First-principles data

PBEsol gives Ga at the Sn position (GaSn) in Bi1 La6 Sn1 (P4/mmm, No. 123) (1 in 4) a ΔE_sub of 1.1 eV.
r2SCAN+D3(BJ) predicts that Bi at the W position (BiW) (site 3 of 3) in S4 Se4 Ta1 W3 (Pm, No. 6) (1 in 6) has a ΔE_sub of 5.2 eV.
r2SCAN predicts that Li at the Zn position (LiZn) in Hf1 Rh1 Sc1 Zn1 (P4mm, No. 99) (1 in 8) has a ΔE_sub of 0.9 eV.
r2SCAN gives Ni at the Cr position (NiCr) in Cr1 W3 (Fm3̄m, No. 225) (1 in 8) (remark: doubtful) a ΔE_sub of 0.6 eV.
r2SCAN predicts that Pb substituting for Ga in InGaAsSb (Pmn21) (1 in 8) has a ΔE_sub of 1.2 eV.
PET-OMat-S (machine-learned potential) gives Sn at the Zr position (SnZr) (next to 3 C and 3 N) in C1 N2 Ti1 Zr2 (P3m1, No. 156) (1 in 8) a ΔE_sub of 6.0 eV.
r2SCAN+D3(BJ) predicts that S at the I position (SI) (site 2 of 2) in β-BiI (C2/m, No. 12) (1 in 12) (remark: doubtful) has a ΔE_sub of 1.0 eV.
r2SCAN+D4 gives Ga at the Zn position (GaZn) in Na1 P1 Zn1 (P6₃/mmc, No. 194) (1 in 8) a ΔE_sub of 1.2 eV.